Calculated properties

| compound | space group | method | remark | energy relative to the composition-weighted average of MgCdS2 and MgCdSe2 in their P1 forms [meV atom⁻¹] |
|---|---|---|---|---|
| triclinic Cd2Mg2SSe3 | P1, No. 1 | DFT-HSE06 | doubtful: it includes the strain energy of another functional's geometry | 2.011 |